With r2SCAN, we obtain for Fr2PbN2O6Cl2 (I41/amd) a mean atoms-in-molecules (AIM) charge on Fr of 0.92 e, a mean atoms-in-molecules (AIM) charge on Pb of 1.41 e, a mean atoms-in-molecules (AIM) charge on N of 0.89 e, a mean atoms-in-molecules (AIM) charge on Cl of -0.74 e and a mean atoms-in-molecules (AIM) charge on O of -0.59 e.
Calculations on ordered Rb0.75K0.25Te (Pbam) with HSE06 yield a computed direct gap E_g^dir of 1.00 eV and a computed energy gap including spin-orbit interaction of 0.86 eV.
With r2SCAN+rVV10, we obtain for C16H14CuO6 (P21/c) an O 2p electron count per atom (filled states) of 4.7 and a mean energy of the filled oxygen 2p states measured from the valence band edge of -4.50 eV.
With PET-OMAD-S (machine-learned potential), we obtain for RbCl (P63/mmc) a highest zone-center phonon frequency of the computed cell of 145.8 cm⁻¹.
Calculations on TbFe(CN)6·4H2O (Cmcm) with r2SCAN+rVV10 yield an O 2p electron count per atom (filled states) of 5.0, a mean energy of the filled oxygen 2p states measured from the valence band edge of -4.36 eV, a N 2p electron count per atom (filled states) of 3.6, a mean energy of the filled nitrogen 2p states measured from the valence band edge of -3.06 eV, a H 1s electron count per atom (filled states) of 0.4 and a mean energy of the filled hydrogen 1s states measured from the valence band edge of -7.46 eV.
Calculations on zircon-type VCeO4 with HSEsol yield an elastic modulus C33 of 326 GPa, an elastic modulus C44 of 40.3 GPa and an elastic modulus C66 of 8.4 GPa.
With r2SCAN, we obtain for W2Mo2Mn (P4/nmm) a formation energy of 0.01 eV per atom.
Calculations on SnInCu6 (P-6m2) with PET-OMAD-S (machine-learned potential) yield a mean atomic volume of 13.7 Å^3/atom.